Simulation summary

r2SCAN gives tetragonal HfRh4Zn2In (P4/mmm, #123) (remark: metallic, and in good metals electrons carry most of the heat) an electronic thermal conductivity by Wiedemann Franz at 300 K of 97 W/(m K), a bulk over shear modulus of 2.36, a longitudinal sound speed of 5.08 km/s, a transverse sound speed of 2.64 km/s, a mean sound speed of 2.96 km/s, a Debye temperature of 357 K and a minimum lattice thermal conductivity of 0.95 W/(m K).
r2SCAN gives tetragonal Mg2Pd2Pt4B (I4/mmm, #139) (remark: metallic, and in good metals electrons carry most of the heat) an electronic thermal conductivity by Wiedemann Franz at 300 K of 53 W/(m K), a bulk over shear modulus of 3.00, a longitudinal sound speed of 4.50 km/s, a transverse sound speed of 2.16 km/s, a mean sound speed of 2.43 km/s, a Debye temperature of 296 K and a minimum lattice thermal conductivity of 0.82 W/(m K).
r2SCAN predicts that Ir3Zn (I4/mmm) (remark: metallic, and in good metals electrons carry most of the heat) has an electronic thermal conductivity by Wiedemann Franz at 300 K of 78 W/(m K), a bulk over shear modulus of 2.21, a longitudinal sound speed of 5.03 km/s, a transverse sound speed of 2.67 km/s, a mean sound speed of 2.98 km/s, a Debye temperature of 369 K and a minimum lattice thermal conductivity of 0.99 W/(m K).
r²SCAN+rVV10 gives Ba4ZnIn (P4/mmm) (remark: metallic, and in good metals electrons carry most of the heat) an electronic thermal conductivity by Wiedemann Franz at 300 K (r2SCAN) of 15 W/(m K), a bulk over shear modulus of 1.63, a longitudinal sound speed of 2.49 km/s, a transverse sound speed of 1.45 km/s, a mean sound speed of 1.61 km/s, a Debye temperature of 135 K and a minimum lattice thermal conductivity of 0.24 W/(m K).
r2SCAN predicts that trigonal BaCaAg2Au2 (P-3m1, #164) (remark: metallic, and in good metals electrons carry most of the heat) has an electronic thermal conductivity by Wiedemann Franz at 300 K of 45 W/(m K), a bulk over shear modulus of 2.79, a longitudinal sound speed of 3.03 km/s, a transverse sound speed of 1.49 km/s, a mean sound speed of 1.68 km/s, a Debye temperature of 169 K and a minimum lattice thermal conductivity of 0.38 W/(m K).
r2SCAN predicts that tetragonal HfTaV2Ge2 (P4mm, #99) (remark: metallic, and in good metals electrons carry most of the heat) has an electronic thermal conductivity by Wiedemann Franz at 300 K of 29 W/(m K), a bulk over shear modulus of 2.37, a longitudinal sound speed of 4.98 km/s, a transverse sound speed of 2.59 km/s, a mean sound speed of 2.90 km/s, a Debye temperature of 344 K and a minimum lattice thermal conductivity of 0.90 W/(m K).
r2SCAN gives WGe2 (I4/mmm) (at 300 K) (remark: metallic, and in good metals electrons carry most of the heat; the lattice part leaves out scattering by electrons, so may be too high) an electronic thermal conductivity by Wiedemann Franz at 300 K of 27 W/(m K), a lattice thermal conductivity of 17 W/(m K), an isotopically pure lattice thermal conductivity of 19 W/(m K), a lattice thermal conductivity in 100 nm grains of 12 W/(m K), a lattice thermal diffusivity of 6.5 mm²/s, an isochoric heat capacity of 2.59 MJ/(m³ K) and a heat capacity weighted anharmonic linewidth percent of frequency of 0.44.
r2SCAN predicts that Pd5B2 (C2/c) (at 300 K) (remark: metallic, and in good metals electrons carry most of the heat; the lattice part leaves out scattering by electrons, so may be too high) has an electronic thermal conductivity by Wiedemann Franz at 300 K of 38 W/(m K), a lattice thermal conductivity (a) of 2.4 W/(m K), a lattice thermal conductivity (b) of 2.4 W/(m K) and a lattice thermal conductivity (c) of 3.5 W/(m K).